Q: What does r2SCAN+U give for CsFe(SeO4)2 (P-3m1)?
A: The mean Bader charge on cesium atoms is 0.93 e, the mean Bader charge on iron atoms is 2.10 e, the mean Bader charge on selenium atoms is 3.06 e and the mean Bader charge on oxygen atoms is -1.14 e.

Task: estimate the DFT (r2SCAN) result for La2AgS4 (P21/c).
Answer: mean Bader charge on silver atoms 0.31 e, mean Bader charge on lanthanum atoms 1.92 e and mean Bader charge on sulfur atoms -1.04 e